Computed values

Co3Mn3V2O16 (P1)
functional: r2SCAN+U
effective density of states for holes at room temperature: 5.3e+20 per cm³
energy separation to the next valence band of the same spin: 0.03 eV
energy separation between the spin-up and spin-down valence-band maxima: 0.13 eV

YScO<sub>3</sub> (P6<sub>3</sub>cm), native yttrium interstitial
functional: HSE06
remark: further charges may be stable
ε(+3/+2) − E<sub>v</sub>: 3.66 eV
E<sub>c</sub> − ε(+3/+2): 1.22 eV
ε(+2/+1) − E<sub>v</sub>: 4.41 eV
E<sub>c</sub> − ε(+2/+1): 0.47 eV

scheelite-type HfGeO<sub>4</sub>, terbium-for-hafnium substitution
functional: HSE06
remark: 4f levels left out
ε(+1/-1) − E<sub>v</sub>: 0.76 eV
E<sub>c</sub> − ε(+1/-1): 5.48 eV

LaYSc4 (Cmcm)
functional: r2SCAN
remark: metallic, and in good metals electrons carry most of the heat
B/G: 1.43
longitudinal wave speed c<sub>L</sub>: 4.58 km/s
transverse sound velocity: 2.75 km/s
mean sound velocity v<sub>m</sub>: 3.05 km/s
Debye temperature θ<sub>D</sub>: 299 K
minimum lattice thermal conductivity κ<sub>min</sub>: 0.61 W/(m·K)

AgPuMo<sub>2</sub>O<sub>8</sub> (I-4)
functional: r2SCAN shifted to the HSE06 gap
ordinary refractive index at 589 nm: 2.45
c-axis refractive index at 589 nm: 2.37

NbNi<sub>14</sub>Ge (P4/mmm)
functional: r2SCAN
maximum integrated spin magnetization within an atomic sphere: 0.96 μB

Ba<sub>4</sub>BiAsO (Cmcm)
functional: r2SCAN+rVV10
average electron effective mass: 0.27 m_e

VGaSi<sub>2</sub> (Immm)
functional: r2SCAN
E<sub>f</sub>: 0.04 eV atom⁻¹

Ni<sub>2</sub>SnSe<sub>3</sub> (R-3m)
functional: r2SCAN+rVV10
ε<sub>1</sub> at 633 nm: -3.8
imaginary part of the dielectric function at 633 nm: 24

Ba<sub>2</sub>Pd<sub>6</sub>GaSn (C2/m)
functional: r2SCAN
remark: metallic, and in good metals electrons carry most of the heat
B/G: 2.80
longitudinal wave speed c<sub>L</sub>: 3.68 km/s
transverse sound velocity: 1.81 km/s
mean sound velocity v<sub>m</sub>: 2.03 km/s
Debye temperature θ<sub>D</sub>: 213 K
minimum lattice thermal conductivity κ<sub>min</sub>: 0.50 W/(m·K)

CsBiMnCl6 (P312)
functional: r2SCAN+U+rVV10
energy above hull (E<sub>hull</sub>): 38 meV per atom
calculated density: 3.29 g/cm3
formation energy E<sub>f</sub> calculated with spin–orbit coupling (SOC): -1.529 eV atom⁻¹

amorphous O<sub>0.6667</sub>Hf<sub>0.1667</sub>Si<sub>0.1667</sub>, yttrium-for-hafnium substitution, avg. over sites
functional: HSE06
remark: this method missed its lab check; a learned potential made the glass; only 3 of 6 sites gave a value
E<sub>t</sub> − E<sub>V</sub>, vertical transition 0 → -1: 3.23 eV
vertical defect level below E<sub>c</sub>, charge state 0 to -1: 2.74 eV
E<sub>t</sub> − E<sub>V</sub>, vertical transition -1 → 0: 0.09 eV
vertical defect level below E<sub>c</sub>, charge state -1 to 0: 5.88 eV

Y2InSe (Cmcm)
functional: r2SCAN+rVV10
calculated energy gap: 0.00 eV

NiIrF6 (R-3)
functional: r2SCAN+U
n-type DOS effective mass: 14 m_e
300 K effective density of conduction-band states N<sub>C</sub>: 1.4e+21 per cm³
separation between the lowest conduction band and the next one of the same spin: 2.26 eV
energy distance to the bottom of the conduction band of opposite spin: 2.39 eV
m<sub>h</sub>*: 9.0 m_e
m<sub>h</sub>* (DOS): 14 m_e

monolayer HfSe<sub>2</sub> supported on Cu(111)
functional: r2SCAN+rVV10
unrelaxed W<sub>sep</sub>: 0.899 J/m2
interlayer distance: 2.42 Å
work function Φ of the contact: 4.95 eV
vacuum-level shift ΔE<sub>vac</sub> upon sheet adsorption: -0.182 eV

InP<sub>3</sub>O<sub>9</sub> (Cc)
functional: r2SCAN
stiffness coefficient c<sub>11</sub>: 114 GPa
stiffness coefficient c<sub>12</sub>: 37.0 GPa
stiffness coefficient c<sub>13</sub>: 19.7 GPa
stiffness coefficient c<sub>22</sub>: 107 GPa
stiffness coefficient c<sub>23</sub>: 32.7 GPa
stiffness coefficient c<sub>33</sub>: 70.8 GPa

MnIn<sub>2</sub>VCl<sub>6</sub> (P-1)
functional: r2SCAN+U
effective density of states for holes at room temperature: 2.5e+20 per cm³
energy separation to the next valence band of the same spin: 0.00 eV
energy separation between the spin-up and spin-down valence-band maxima: 0.92 eV

TeS<sub>2</sub> (C2), mobile holes (h⁺)
functional: r2SCAN+SOC
S at carrier concentration 1e+18 cm⁻³ and T = 600 K: 634 μV K⁻¹
S at carrier concentration 1e+19 cm⁻³ and T = 600 K: 437 μV K⁻¹
S at carrier concentration 1e+20 cm⁻³ and T = 600 K: 243 μV K⁻¹
S at carrier concentration 1e+21 cm⁻³ and T = 600 K: 85 μV K⁻¹

Sr<sub>2</sub>Cu<sub>2</sub>Cl<sub>7</sub> (C2/m)
functional: r2SCAN+rVV10
effective density of states for holes at room temperature: 9.6e+19 per cm³
energy separation to the next valence band of the same spin: 0.07 eV
energy separation between the spin-up and spin-down valence-band maxima: 0.22 eV

Li2CN2 (I4/mmm)
functional: r2SCAN
mean atoms-in-molecules (AIM) basin volume for Li: 3.2 Å^3
mean atoms-in-molecules (AIM) basin volume for C: 7.5 Å^3
mean atoms-in-molecules (AIM) basin volume for N: 21.3 Å^3

TaRh (Pmma)
functional: r2SCAN+rVV10
remark: doubtful: it includes the strain energy of another functional's geometry
E<sub>f</sub>: -0.49 eV atom⁻¹

AgMg(CO<sub>3</sub>)<sub>2</sub> (P-1)
functional: HSE06
largest unsigned sphere-projected magnetic moment among silver sites: 0.54 μB

Ti<sub>6</sub>Al<sub>2</sub>O (P-3m1)
functional: r2SCAN+D3(BJ)
average volume per atom: 14.7 Å^3/atom

Al5PSb4 (R3m)
functional: vdW-DF2
frequency of the lowest Γ-point optical mode (negative values denote imaginary frequencies): 39.07 cm^-1

ordered Sr<sub>2</sub>Sb<sub>0.5</sub>As<sub>0.5</sub> (P4/mmm), calcium-for-strontium substitution, substituted fraction x = 1/16
functional: r2SCAN
substitutional energy: 0.10 eV

Ba<sub>5</sub>Sb<sub>3</sub> (P6<sub>3</sub>/mcm)
functional: r2SCAN+rVV10
electron population outside the atomic regions per formula unit: 0.30

Ru<sub>5</sub>RhGa<sub>6</sub> (Immm)
functional: r2SCAN
shear elastic modulus: 101 GPa
Young's modulus E: 263 GPa
Poisson's ratio (μ): 0.30
calculated density: 10.5 g/cm3
incompressibility K: 224 GPa
universal anisotropy index A^U: 0.15

ordered Mg<sub>0.25</sub>Hg<sub>0.25</sub>Cd<sub>0.5</sub>Se (I-42m), 300 K
functional: r2SCAN+rVV10
size of cubic forces relative to harmonic forces in per cent for classical thermal motion: 25
100 × τ<sub>4ph</sub>⁻¹/τ<sub>total</sub>⁻¹ for heat-carrying modes: 37
100 × κ<sub>C</sub>/(κ<sub>P</sub> + κ<sub>C</sub>): 8

Ta<sub>2</sub>NbWSe<sub>8</sub> (Pmm2)
functional: HSE06
remark: doubtful: it includes the strain energy of another functional's geometry
E<sub>f</sub>: -0.86 eV atom⁻¹

Sc<sub>3</sub>Ir<sub>2</sub>In<sub>3</sub> (P-62m)
functional: r2SCAN
magnetic moment per atom: 0.00 μB/atom

Fe<sub>4</sub>OF<sub>7</sub> (Cc)
functional: r2SCAN+U
magnetic moment per atom: 0.00 μB/atom

USnSe<sub>3</sub> (P2<sub>1</sub>/m)
functional: r2SCAN+rVV10
average volume per atom: 26.8 Å^3/atom